{"formula": "Ta2Ti3C2N3", "sg": "P3m1", "xc": "MACE-MPA-0 (machine-learned potential)", "unit cell volume (10 atoms) [Å³]": 106.7}
{"formula": "Pd3Ga", "sg": "Cmcm, No. 63", "xc": "GGA-PBE", "unit cell volume (16 atoms) [Å³]": 241.9, "volume per atom [Å³]": 15.12}
{"formula": "AlSe2", "sg": "P-1, No. 2", "xc": "r2SCAN+D3(BJ)", "unit cell volume [Å³]": 155.5, "number of formula units Z": 2}
{"formula": "NiAs-type aluminum arsenide", "xc": "GFN1-xTB (tight binding)", "remark": "doubtful: it relaxed to a cell whose proportions differ from the given one's by over 8%", "unit cell volume [Å³]": 66.94, "number of formula units Z": 2, "volume per atom [Å³]": 16.74}
{"formula": "In2Au4SbBi", "sg": "F222", "xc": "GGA-PBEsol", "unit cell volume [Å³]": 738.1, "number of atoms in the cell": 32, "volume per atom [Å³]": 23.07}
{"formula": "TiMoIr2Co4", "sg": "Cmmm, No. 65", "xc": "SevenNet-l3i5 (machine-learned potential)", "unit cell volume (Z = 2) [Å³]": 203.6}
{"formula": "stannite copper manganese tin sulfide", "xc": "GGA-PBEsol", "unit cell volume (Z = 2) [Å³]": 315.2, "volume per atom [Å³]": 19.70}
{"formula": "KNaSe", "sg": "Pnma", "xc": "r2SCAN+rVV10", "unit cell volume (12 atoms) [Å³]": 328.6}
{"formula": "SnSb2Te4", "sg": "R-3m, No. 166", "xc": "rev-vdW-DF2", "unit cell volume (hexagonal axes) [Å³]": 685.6, "number of formula units Z": 3, "volume per atom [Å³]": 32.65}
{"formula": "Ta3Rh5", "sg": "Cmmm, No. 65", "xc": "r2SCAN meta-GGA", "unit cell volume (16 atoms) [Å³]": 244.0, "volume per atom [Å³]": 15.25}
{"formula": "CoPO4·H2O", "sg": "C2/c, No. 15", "xc": "r2SCAN+U", "unit cell volume (Z = 4) [Å³]": 342.7}
{"formula": "Cs3SiB11H2", "sg": "C2/m, No. 12", "xc": "r2SCAN+rVV10", "unit cell volume [Å³]": 977.2, "number of atoms in the cell": 68, "volume per atom [Å³]": 14.37}
{"formula": "strontium orthovanadate", "sg": "R-3m, No. 166", "xc": "revPBE0", "unit cell volume (hexagonal axes, Z = 3) [Å³]": 563.1}
{"formula": "CsCl-type VRu", "xc": "DFT-LDA", "unit cell volume [Å³]": 25.62, "number of formula units Z": 1}
{"formula": "TiRuO4", "sg": "P-42_1m, No. 113", "xc": "r2SCAN meta-GGA", "unit cell volume [Å³]": 125.2, "number of formula units Z": 2}
{"formula": "Sr2CaWO6", "sg": "C2/m, No. 12", "xc": "r2SCAN-L", "unit cell volume [Å³]": 279.6, "number of atoms in the cell": 20}
{"formula": "CsLiHfSe3", "sg": "Cmcm", "xc": "r2SCAN+rVV10", "unit cell volume (24 atoms) [Å³]": 638.6}
{"formula": "MgZn3Se2Te2", "sg": "Cm, No. 8", "xc": "r2SCAN meta-GGA", "unit cell volume [Å³]": 426.0, "number of atoms in the cell": 16}
{"formula": "SrSn3Te4", "sg": "Pm-3m, No. 221", "xc": "DFT-LDA", "unit cell volume [Å³]": 251.9, "number of atoms in the cell": 8}
{"formula": "Na2ThAs2", "sg": "P-3m1, No. 164", "xc": "r2SCAN+rVV10", "unit cell volume (5 atoms) [Å³]": 130.3}
{"formula": "Rb2PtS2", "sg": "Immm", "xc": "GGA-PBE", "unit cell volume (10 atoms) [Å³]": 272.5}
{"formula": "sodium metaborate", "sg": "R-3c, No. 167", "xc": "r2SCAN meta-GGA", "unit cell volume (hexagonal axes) [Å³]": 773.3, "number of formula units Z": 18}
{"formula": "RbInO2", "sg": "I-42d, No. 122", "xc": "GGA-PBE", "unit cell volume [Å³]": 323.4, "number of atoms in the cell": 16, "volume per atom [Å³]": 20.21}
{"formula": "platinum", "sg": "Fm-3m, No. 225", "xc": "r2SCAN meta-GGA", "unit cell volume [Å³]": 61.16, "number of atoms in the cell": 4}